Li3MnFeO6 [C2] was studied in r2SCAN+U, where its principal EFG component Vzz at the Mn site equals 1.58 ×10²¹ V/m², its EFG asymmetry parameter η at the Mn site equals 0.49, its size of the Mn NMR quadrupolar coupling CQ equals 12.6 MHz, its highest Mn NQR frequency equals 3.63 MHz, its principal EFG component Vzz at the Fe site equals 1.37 ×10²¹ V/m² and its EFG asymmetry parameter η at the Fe site equals 0.28.